According to r²SCAN+U, Fe2LaBa2O7 [I4/mmm] has a permittivity at 633 nm (ε1) of 4.0 and a permittivity at 633 nm (ε2) of 1.1. According to r2SCAN, a neutral chromium vacancy (VCr) in Cr4Sc2Si5 [Ibam] (8g site at (0, 0.31, 0.25), under Cr-rich conditions) has a unrelaxed formation energy of 1.70 eV and a change of net moment of 0.8 μB. At the r2SCAN level, V2Pd8Al [C2/m] shows a states at the Fermi level of 0.74 per eV per atom. According to r²SCAN with HSE06 band edges, antisite zinc on the magnesium sublattice (ZnMg) in ZnMgO2 [R-3m] has a transition level above valence band (+1/0) of 0.59 eV and a transition level below conduction band (+1/0) of 3.88 eV. At the PBEsol level, ZnAgHfMg [F-43m] shows a volume of 17.6 Å³ per atom. At the DD-RSH-CAM with spin-orbit coupling level, Sr3(AsO4)2 [R-3m] shows a calculated excess of the least direct gap over the band gap by DD-RSH-CAM of 0.06 eV. According to LDA, ilmenite cadmium metastannate [R-3] has a volume of 12.6 Å³ per atom. According to r2SCAN, TlPbBi [Cmc21] has a volume of 33.0 Å³ per atom. According to r2SCAN, the (116) MnCd2Te3 surface [I-4m2] has a surface energy of 0.31 J/m². At the r²SCAN+rVV10 level, GdZnGe [P63/mmc] shows a density of 8.05 g/cm³, an energy above competing phases of -68 meV/atom, a cohesive energy of 4.10 eV/atom and a states at Fermi level of 0.17 per eV per atom. At the a fit to the RPA's screening (on r²SCAN's bands) level, germanium dioxide [C2/m] shows an inverse range of the screening of 1.37 Å⁻¹. At the HSE06 level, Au2LiCsF8 [Imm2] shows a calculated smallest direct gap of 4.299 eV and a hole mass (harmonic mean over directions) of 2.858 m_e. At the r2SCAN level, NiSr2Ge2 [C2/m] shows a resistivity times mean free path along worst axis of 53.6 ×10⁻¹⁶ Ω m². At the r²SCAN + spin-orbit coupling level, CsYSe2O8 [P-3] shows a r2SCAN gap with the coupling of 5.00 eV. At the r²SCAN+rVV10 shifted to the HSE06 gap level, Rb2PaU2S6 [C2/m] shows a refractive index at 589 nm (along b) of 1.82, a refractive index at 589 nm (at 6° from a) of 1.91 and a refractive index at 589 nm (nearly perpendicular to the ab plane) of 2.21. According to r²SCAN+rVV10, the Ni3B(001) (Pnma)/Ba3P14(010) (P21/c) interface (remark: this method failed a lab check: work of separation) has a work of separation of 2.80 J/m². According to r2SCAN, Ca6SeS5 [C2/m] (300 K) has a lattice thermal conductivity (a) of 10 W/(m K), a lattice thermal conductivity (b) of 10 W/(m K) and a lattice thermal conductivity (c) of 11 W/(m K). At the HSE06 level, SnLiRbCl6 [P312] (remark: without LO-TO splitting) shows a top optical phonon of 320 cm⁻¹. According to r²SCAN+rVV10, Rb3Tl3CdBr8 [R-3m] has a calculated least direct gap with spin-orbit coupling of 3.52 eV. At the r²SCAN, Reuss's bound at 300 K level, Co4Nb9Ge [I4/mcm] shows a Reuss bulk modulus at 300 K by r2SCAN of 176.3 GPa. At the r²SCAN+U level, MnRbF4 [P21/c] (300 K) shows a frequency below which heat is carried (50%) of 60 cm-1 and a frequency below which heat is carried (90%) of 557 cm-1. According to r2SCAN, Pd_Co at the 7-fold CoSi2(001)/Si(001) interface (impurity sheet density 1.69×10¹⁴ cm⁻²) (remark: the contact is strongly strained; an idealized interface; this method failed its lab check) has a segregation energy (from the interior of CoSi2) of -0.65 eV. According to r²SCAN+rVV10 with HSE06 band edges, a native selenium interstitial (Se_i) in In2Mg2Se5 [P-3m1] has a transition level above valence band (+2/+1) of 0.43 eV, a transition level below conduction band (+2/+1) of 1.02 eV, a transition level above valence band (+1/0) of 0.51 eV and a transition level below conduction band (+1/0) of 0.94 eV. At the DD-RSH-CAM level, WLuN3 [Ama2] shows a calculated band gap of 2.80 eV.